Calculated properties

r2SCAN gives SrIrPt in Imma an Ir 5d orbital occupancy per atom of 8.2, an occupied Ir 5d band centre relative to E_F of -2.37 eV, a Pt 5d orbital occupancy per atom of 9.1 and an occupied Pt 5d band centre relative to E_F of -3.34 eV.
r2SCAN predicts that Nb5Pd4Pt in P4/mmm has a mean Bader basin volume V_Bader of Nb of 14.2 Å^3, a mean Bader basin volume V_Bader of Pd of 17.8 Å^3 and a mean Bader basin volume V_Bader of Pt of 18.9 Å^3.
r2SCAN predicts that PtS in P4_2/m (300 K) has a Λ_median of heat-carrying phonons of 150 nm, a median velocity of the phonons responsible for heat conduction of 2.1 km/s and a median τ of heat-carrying phonons of 89 ps.
r²SCAN+U predicts that TlBaVF6 in P3m1 has an effective hole mass parallel to the ab plane of 17 m0.